First-principles data

With phonons at Γ and the response to a field (r2SCAN), we obtain for Ag2InAlTe4 (I-4) (temperature: 900, bands: hse06, carriers: electrons, doping: 19) a DC dielectric constant specified in the AMSET settings of 10.8 and an effective energy of the polar optical phonons of 21 meV.
With phonons at Γ and the response to a field (r2SCAN+rVV10), we obtain for MgCdSe4 (R-3) (temperature: 600, bands: hse06, carriers: holes, doping: 19) a DC dielectric constant specified in the AMSET settings of 12.5 and an effective energy of the polar optical phonons of 22 meV.
Calculations on HgZnSeS (R3m) with phonons at Γ and the response to a field (r2SCAN+rVV10) yield a DC dielectric constant specified in the AMSET settings of 14.2 and an effective energy of the polar optical phonons of 22 meV.
Calculations on SnCaN2 (Fd-3m) (temperature: 600, bands: hse06, carriers: holes, doping: 19) with phonons at Γ and the response to a field (r2SCAN) yield a DC dielectric constant specified in the AMSET settings of 21.1 and an effective energy of the polar optical phonons of 73 meV.